- molybdenum oxide MoO₃ (Pna2₁): r2SCAN band edge's slope at 300 K (valence edge at a fixed lattice) 0.59 meV/K, band edge's zero point shift (valence edge at a fixed lattice) 310 meV, band edge's shift at 300 K (valence edge at a fixed lattice) 426 meV